Crystal & Symmetry & Method & Remark & Result & measured \\
\hline
Sr2(CN2)Cl2 & C2/m & HSE06 & - & optical permittivity ε_opt 2.90; index of refraction 1.70; birefringence 0.204; electronic zero-frequency reflectivity R(0) 0.068; αe 13.8 Å³ per formula unit & - \\
In2TeSe4 & I4/m & HSE06 & - & optical permittivity ε_opt 8.79; index of refraction 2.97; birefringence 0.469; electronic zero-frequency reflectivity R(0) 0.246; αe 34.4 Å³ per formula unit & - \\
LaLu3Cr6O24 & C2 & r2SCAN & - & optical permittivity ε_opt 3.84; lowest optical phonon frequency at Γ 35 1/cm; max. Gamma-point phonon frequency (incl. LO/TO splitting) 1037 1/cm & - \\
CaLaAlO4 & I4mm & r2SCAN & - & optical permittivity ε_opt 3.98; ε_ion 17.4; index of refraction 2.00; birefringence 0.022; electronic zero-frequency reflectivity R(0) 0.110; αe 10.1 Å³ per formula unit & - \\
Ga2S3 & Imm2 & r2SCAN & - & optical permittivity ε_opt 5.47; ε_ion 3.51; index of refraction 2.34; birefringence 0.055; electronic zero-frequency reflectivity R(0) 0.161; αe 15.7 Å³ per formula unit & Ga2S3 (β, monoclinic, Cc): size of the birefringence = 0.0239 (single crystal); Ga2S3 (γ, F-43m): electronic permittivity = 5.8 (298 K, infrared reflectivity) \\
Ag2TiTeO6 & R3 & HSE06 & - & optical permittivity ε_opt 4.44; index of refraction 2.11; birefringence 0.131; electronic zero-frequency reflectivity R(0) 0.127; αe 16.8 Å³ per formula unit & - \\
Na5V3F14 & Cccm & HSE06 & - & optical permittivity ε_opt 2.09; index of refraction 1.44; birefringence 0.004; electronic zero-frequency reflectivity R(0) 0.033; αe 17.4 Å³ per formula unit & - \\
Ca3Ge2P4 & P21/c & r2SCAN & - & optical permittivity ε_opt 9.20; ε_ion 6.55; index of refraction 3.03; birefringence 0.215; electronic zero-frequency reflectivity R(0) 0.254; αe 35.7 Å³ per formula unit & - \\
KGdW2O8 & C2/c & r2SCAN and HSE06 & - & optical permittivity ε_opt 3.86; ε_ion 8.88; index of refraction 1.96; birefringence 0.056; electronic zero-frequency reflectivity R(0) 0.106; αe 18.8 Å³ per formula unit & refractive index = 2.02 (at 800 nm) \\
Ba2MnF6 & P-3m1 & r2SCAN+U and HSE06 & has imaginary modes & optical permittivity ε_opt 2.48; index of refraction 1.57; birefringence 0.004; electronic zero-frequency reflectivity R(0) 0.050; αe 10.7 Å³ per formula unit; highest polar LO phonon frequency 443 1/cm & - \\
Cu2ZnGeSe2S2 & Pmn2_1 & r2SCAN & - & optical permittivity ε_opt 8.70; ε_ion 2.19; index of refraction 2.95; birefringence 0.081; electronic zero-frequency reflectivity R(0) 0.244; αe 27.6 Å³ per formula unit & - \\
Cs2NaVF6 & C2/m & r2SCAN+U and HSE06 & - & optical permittivity ε_opt 2.24; ε_ion 4.16; index of refraction 1.50; birefringence 0.006; electronic zero-frequency reflectivity R(0) 0.039; αe 12.0 Å³ per formula unit & - \\
Zn3BeSe4 & P-43m & B3LYP & - & optical permittivity ε_opt 5.98; lowest optical phonon frequency at Γ 78 1/cm; max. Gamma-point phonon frequency (incl. LO/TO splitting) 446 1/cm & - \\
BaRu2O6 & P-31m & HSE06, on the structure from r2SCAN & - & optical permittivity ε_opt 6.21 & - \\
CaC4O4 & I4_1/amd & HSE06 & - & optical permittivity ε_opt 2.67; index of refraction 1.63; birefringence 0.308; electronic zero-frequency reflectivity R(0) 0.058; αe 10.4 Å³ per formula unit & - \\
SrAg2SnSe2S2 & C2 & r2SCAN and r2SCAN+rVV10 & - & optical permittivity ε_opt 6.98; ε_ion 7.62; index of refraction 2.64; birefringence 0.350; electronic zero-frequency reflectivity R(0) 0.203; αe 31.7 Å³ per formula unit & - \\